Simulation summary

hybrid DFT (HSE06) gives trigonal InSrGeH (P3m1) a unit-cell volume (4 atoms) of 87.95 Å³.